First-principles data

Q: What does PET-MAD, harmonic, on a structure that the potential relaxed and DFT didn't give for rhombohedral Tl7Th6F31 (#146) (element: F)?
A: The first phononic band gap edge ratio from a machine-learned interatomic potential (upper/lower, 1 when there is no gap) is 1.06, the vibrational zero-point energy calculated with a machine learning force field is 35.5 meV per atom, the MLIP vibrational entropy S_vib at 298 K is 1518 J/(mol K), the F-projected average phonon frequency ⟨ω⟩ (ML potential) is 236 cm^-1 and the average F force constant (MLIP) is 76 N/m.

Q: What does r2SCAN meta-GGA give for AuSn4 with Co on 1 of 4 Au sites and Zn on 6 of 16 Sn sites (remark: it fails the test of stability)?
A: The volume change on formation from the elements is 3.94 %, the energy of formation ΔE_f is -0.0395 eV/atom and the energy above the convex hull of competing phases is 0.0620 eV/atom.

Q: What does PBEsol+DMFT give for a 2D form of monoclinic WV3Se8 (#8) (thickness 1 layer)?
A: The Sommerfeld coefficient γ is 44.48 mJ/(mol K²).

Q: What does r2SCAN meta-GGA give for Er3Cu4Si4 (Immm)?
A: The vibrational entropy at 50 K is 31 J/(mol K), the vibrational entropy at 100 K is 110 J/(mol K), the vibrational entropy at 200 K is 246 J/(mol K), the vibrational entropy at 298 K is 343 J/(mol K), the vibrational entropy at 600 K is 526 J/(mol K) and the vibrational entropy at 1000 K is 664 J/(mol K).

Q: What does r2SCAN, quasi-harmonic to first order, at constant pressure, with the electrons' part, if any give for NiCuAl2 (P4/mmm)?
A: The heat capacity at constant pressure at room temperature (r2SCAN) is 92.4 J/(mol K).

Task: estimate the r2SCAN, harmonic result for BaAu4Ga4 (I4/m) (element: Ba).
Answer: band-edge frequency ratio f_upper/f_lower of the first phononic bandgap calculated with r2SCAN (1 if no gap exists) 1.16, zero-point energy (r2SCAN) 20.0 meV per atom, vibrational entropy S_vib at 298 K (r2SCAN) 414.0 J/(mol K), average vibrational frequency of Ba (r2SCAN) 64 cm^-1, barium mean force constant ⟨F⟩ calculated with r2SCAN 38 N/m and one-dimensional root-mean-square displacement of barium at 0 K from r2SCAN 0.0488 Å

Task: estimate the r2SCAN meta-GGA result for tetragonal AgZnAsO4 (#82).
Answer: molar heat capacity at constant volume at 50 K 41.3 J/(mol K), molar heat capacity at constant volume at 100 K 73.5 J/(mol K), molar heat capacity at constant volume at 200 K 112.7 J/(mol K), molar heat capacity at constant volume at 298 K 134.4 J/(mol K), molar heat capacity at constant volume at 600 K 161.0 J/(mol K) and molar heat capacity at constant volume at 1000 K 169.4 J/(mol K)

Q: What does PBEsol+DMFT give for RuCuO4 (P21/c)?
A: The Sommerfeld coefficient γ is 20.298 mJ/(mol K²).

Task: estimate the r2SCAN meta-GGA result for orthorhombic V2WGe6 (#21).
Answer: convex hull distance ΔE_hull 114 meV per atom, cohesive energy 4.55 eV per atom, DOS at the Fermi level 0.25 per eV per atom, band-structure Sommerfeld coefficient γ_band 5.22 mJ/(mol K²), crystallographic density D_x 9.03 g/cm3 and formation energy with SOC -0.028 eV per atom

Task: estimate the r2SCAN, quasi-harmonic to first order, at constant pressure, with the electrons' part, if any result for cubic EuPd3Se4 (#223).
Answer: heat capacity at constant pressure at room temperature (r2SCAN) 195.2 J/(mol K)

Task: estimate the r2SCAN+rVV10 result for Ca2La3Bi3 (P63/mcm).
Answer: convex hull distance ΔE_hull 56 meV per atom, cohesive energy 4.07 eV per atom, DOS at the Fermi level 0.36 per eV per atom, band-structure Sommerfeld coefficient γ_band 6.88 mJ/(mol K²), crystallographic density D_x 7.06 g/cm3 and formation energy with SOC -0.956 eV per atom

Q: What does PBEsol+DMFT give for hexagonal Ni3Sb (#194) (at 5 GPa)?
A: The Sommerfeld coefficient γ is 11.056 mJ/(mol K²).